1. CrB-type VB (Cmcm), -2.4% uniaxial strain along [010]: PBEsol+DMFT electronic heat capacity coefficient γ 1.706 mJ/(mol K²)
2. Hf2TiC3 (P-3m1): DFT-r2SCAN energy above hull 40 meV/atom, cohesive energy 7.72 eV/atom, states at Fermi level 0.13 per eV per atom, unenhanced Sommerfeld coefficient 1.80 mJ/(mol K²), density 10.4 g/cm³, formation energy with spin-orbit coupling -1.011 eV/atom
3. Bi1 V1 Zr1 (I4/mmm): PBEsol+DMFT electronic heat capacity coefficient γ 17.058 mJ/(mol K²)
4. Mo2 V2 W1 (R-3m): PBEsol+DMFT electronic heat capacity coefficient γ 7.695 mJ/(mol K²)
5. Mg1 Te1 (Fm-3m): DFT-r2SCAN mean linear thermal expansion coefficient at 300 K 19.70 10⁻⁶/K, mean Grüneisen parameter at 300 K 1.970, heat capacity at constant pressure at 300 K 49.70 J/(mol K), entropy at 298.15 K 78.78 J/(mol K) [experiment: Mg1 Te1 (phase not stated): standard entropy = 74.48 J/(mol K) (298.15 K)]
6. Ir3 V1 (Pmmn): PBEsol+DMFT electronic heat capacity coefficient γ 6.136 mJ/(mol K²)
7. La2Pd3Si (Fmmm): DFT-r2SCAN energy above hull 58 meV/atom, cohesive energy 5.02 eV/atom, states at Fermi level 0.66 per eV per atom, unenhanced Sommerfeld coefficient 9.36 mJ/(mol K²), density 7.67 g/cm³
8. Mo2 Si5 Ti4 (Ibam): DFT-r2SCAN energy above hull 2 meV/atom, cohesive energy 5.57 eV/atom, states at Fermi level 0.38 per eV per atom, unenhanced Sommerfeld coefficient 9.8 mJ/(mol K²), density 5.45 g/cm³
9. Ti4NbMoNi2 (P4/mmm): PBEsol+DMFT electronic heat capacity coefficient γ 23.936 mJ/(mol K²)
10. La3MoO7 (P212121): r²SCAN+U vibrational entropy (50 K) 21 J/(mol K), vibrational entropy (100 K) 72 J/(mol K), vibrational entropy (200 K) 174 J/(mol K), vibrational entropy (298 K) 256 J/(mol K), vibrational entropy (600 K) 429 J/(mol K), vibrational entropy (1000 K) 564 J/(mol K)
11. Ag1 Pd5 Y2 (I4/mmm): DFT-r2SCAN energy above hull 11 meV/atom, cohesive energy 4.77 eV/atom, states at Fermi level 0.18 per eV per atom, unenhanced Sommerfeld coefficient 3.44 mJ/(mol K²), density 9.73 g/cm³
12. C14 Laves phase KAu2 (P63/mmc): r²SCAN, harmonic, at constant volume harmonic heat capacity at 298 K by r2SCAN 73.2 J/(mol K)
13. SrSeO3 (P21/c): r²SCAN+rVV10 vibrational entropy (50 K) 15.0 J/(mol K), vibrational entropy (100 K) 42.5 J/(mol K), vibrational entropy (200 K) 90.0 J/(mol K), vibrational entropy (298 K) 126.5 J/(mol K), vibrational entropy (600 K) 202.0 J/(mol K), vibrational entropy (1000 K) 263.0 J/(mol K) [experiment: SrSeO3 (phase not stated): standard entropy = 104.66 J/(mol K) (298.15 K, derived from Gibbs energy and enthalpy)]
14. Al1 Ga6 In2 (Cmmm): DFT-r2SCAN energy above hull 119 meV/atom, cohesive energy 2.71 eV/atom, states at Fermi level 0.39 per eV per atom, unenhanced Sommerfeld coefficient 8.19 mJ/(mol K²), density 6.08 g/cm³
15. C3 Ga3 Ta2 Y4 (C2/c): DFT-r2SCAN energy above hull 46 meV/atom, cohesive energy 5.98 eV/atom, states at Fermi level 0.28 per eV per atom, unenhanced Sommerfeld coefficient 7.9 mJ/(mol K²), density 7.39 g/cm³, formation energy with spin-orbit coupling -0.670 eV/atom
16. amorphous Zr63Hf32La5 oxide: r²SCAN+rVV10 (remark: a learned potential made the glass) vibrational entropy at 300 K 2.37 k_B per atom, zero-point energy 67.1 meV/atom
17. Co4 Cu3 (I4/mmm): PBEsol+DMFT electronic heat capacity coefficient γ 95.62 mJ/(mol K²)
18. Au3 Ba1 Mg5 (Cmcm): DFT-r2SCAN energy above hull 21 meV/atom, cohesive energy 2.85 eV/atom, states at Fermi level 0.53 per eV per atom, unenhanced Sommerfeld coefficient 11.16 mJ/(mol K²), density 6.62 g/cm³, formation energy with spin-orbit coupling -0.553 eV/atom
19. MoReS4 (C2/m), sheet, 1 layer: PBEsol+DMFT electronic heat capacity coefficient γ 4.854 mJ/(mol K²)
20. Au3 Ga7 La1 (R-3c): DFT-r2SCAN energy above hull 11 meV/atom, cohesive energy 3.54 eV/atom, states at Fermi level 0.20 per eV per atom, unenhanced Sommerfeld coefficient 5.2 mJ/(mol K²), density 9.80 g/cm³, formation energy with spin-orbit coupling -0.465 eV/atom
21. As4 Fe6 Y1 (P-6m2): DFT-r2SCAN energy above hull 128 meV/atom, cohesive energy 4.23 eV/atom, states at Fermi level 0.66 per eV per atom, unenhanced Sommerfeld coefficient 17.1 mJ/(mol K²), density 7.36 g/cm³
22. CoPd2Zn (P4mm), +1.5% biaxial strain in the (001) plane, other dimensions held: PBEsol+DMFT electronic heat capacity coefficient γ 45.72 mJ/(mol K²)
23. Cs1 I8 Mg1 Mn2 (R-3): r²SCAN+U+rVV10 energy above hull 97 meV/atom, states at Fermi level 0.61 per eV per atom, unenhanced Sommerfeld coefficient 17.4 mJ/(mol K²), density 4.56 g/cm³, formation energy with spin-orbit coupling -0.943 eV/atom
24. Hg1 Mg1 Te2 (P-4m2): r²SCAN+rVV10 isochoric heat capacity (50 K) 49.6 J/(mol K), isochoric heat capacity (100 K) 74.8 J/(mol K), isochoric heat capacity (200 K) 91.6 J/(mol K), isochoric heat capacity (298 K) 95.6 J/(mol K), isochoric heat capacity (600 K) 98.8 J/(mol K), isochoric heat capacity (1000 K) 99.2 J/(mol K)
25. Nb1 Ru2 Y1 (P4/mmm): DFT-r2SCAN energy above hull 0.0 meV/atom, cohesive energy 6.16 eV/atom, states at Fermi level 0.41 per eV per atom, unenhanced Sommerfeld coefficient 3.84 mJ/(mol K²), density 9.04 g/cm³
26. Ag1 Fe2 Ru9 (P4/mmm): PBEsol+DMFT electronic heat capacity coefficient γ 54.66 mJ/(mol K²)
27. Al8 Ba3 Ca1 (R3m): DFT-r2SCAN energy above hull 71 meV/atom, cohesive energy 3.32 eV/atom, states at Fermi level 0.50 per eV per atom, unenhanced Sommerfeld coefficient 14.0 mJ/(mol K²), density 3.76 g/cm³
28. Ga1 Ge3 La2 (Pmm2): DFT-r2SCAN energy above hull 56 meV/atom, cohesive energy 4.48 eV/atom, states at Fermi level 0.51 per eV per atom, unenhanced Sommerfeld coefficient 7.14 mJ/(mol K²), density 6.57 g/cm³
29. Co4 In9 Sc11 (Cmmm): DFT-r2SCAN energy above hull 0.0 meV/atom, cohesive energy 4.03 eV/atom, states at Fermi level 0.52 per eV per atom, unenhanced Sommerfeld coefficient 29.3 mJ/(mol K²), density 6.10 g/cm³
30. Pt2 Rb1 Te3 (R-3m): r²SCAN+rVV10, harmonic, at constant volume harmonic heat capacity at 298 K by r2SCAN 145.2 J/(mol K)
31. N3 Na1 Si2 (Cmc21): DFT-r2SCAN isochoric heat capacity (50 K) 4.8 J/(mol K), isochoric heat capacity (100 K) 25.2 J/(mol K), isochoric heat capacity (200 K) 64.2 J/(mol K), isochoric heat capacity (298 K) 90.6 J/(mol K), isochoric heat capacity (600 K) 127.2 J/(mol K), isochoric heat capacity (1000 K) 140.4 J/(mol K)
32. Y2TaNbSn2 (P-4m2), +4.5% shear strain between [110] and [001]: PBEsol+DMFT electronic heat capacity coefficient γ 19.038 mJ/(mol K²)